Crystal & Symmetry & Theory & Calculated E$_g$ (direct) [eV] \\
\hline
NaTlWCl$_6$ & P$\bar{3}$1c & hybrid DFT (HSE06) & 1.50 \\